With r²SCAN, we obtain for Ce5Si4 [P4_12_12] an E above hull of 0.0 meV/atom, a cohesive energy Ec of 4.99 eV atom⁻¹, a total DOS at the Fermi energy of 1.30 per eV per atom, a band value of the electronic specific heat coefficient of 27.54 mJ/(mol K²) and a mass density of 5.72 g cm⁻³. In the lab, it shows a density of 5.707 g/cm³ (X-ray).

With r2SCAN+rVV10, we obtain for amorphous Al0.73Si0.16Zr0.11O1.635 (remark: a learned potential made the glass) a vibrational entropy S_vib at room temperature of 1.67 k_B per atom and a vibrational zero-point energy of 90.8 meV/atom.

With PBEsol+DMFT, we obtain for BaCo2Si [P6_3/mmc] an electronic specific-heat coefficient γ of 18.872 mJ/(mol K²).

Calculations on Co4NiVS8 [R3m] with PBEsol+DMFT yield an electronic specific-heat coefficient γ of 39.03 mJ/(mol K²).

With r²SCAN, we obtain for Ba6CeO8 [Fm-3m] a lattice vibrational entropy at 50 K of 64 J/(mol K), a lattice vibrational entropy at 100 K of 177 J/(mol K), a lattice vibrational entropy at 200 K of 363 J/(mol K), a lattice vibrational entropy at 298 K of 494 J/(mol K), a lattice vibrational entropy at 600 K of 742 J/(mol K) and a lattice vibrational entropy at 1000 K of 932 J/(mol K).

Calculations on MnPd12Sn3 [P4/mmm] with r²SCAN yield an E above hull of 11 meV/atom, a cohesive energy Ec of 4.34 eV atom⁻¹, a total DOS at the Fermi energy of 0.50 per eV per atom, a band value of the electronic specific heat coefficient of 18.9 mJ/(mol K²), a mass density of 11.13 g cm⁻³ and a formation energy E_f calculated with spin–orbit coupling (SOC) of -0.450 eV atom⁻¹.

Calculations on LuScPd2 [Immm] with PBEsol+DMFT yield an electronic specific-heat coefficient γ of 5.432 mJ/(mol K²).

With r2SCAN, harmonic, at constant volume, we obtain for AcAlO3 [Pm-3m] a harmonic heat capacity CV at 298 K (r2SCAN) of 95.5 J/(mol K).